SmIn2Bi (P4/mmm)
functional: r2SCAN
heat of formation: -0.52 eV atom⁻¹

LaGeBi2 (P4/mmm)
functional: r2SCAN
heat of formation: -0.47 eV atom⁻¹

monoclinic AlScTe₃ (P2₁/m)
functional: SCAN
remark: doubtful: it includes the strain energy of another functional's geometry
heat of formation: -0.86 eV atom⁻¹

tetragonal NiCuAg₄W₂ (P4/nmm)
functional: MACE-MPA-0 (machine-learned potential)
heat of formation: 0.75 eV atom⁻¹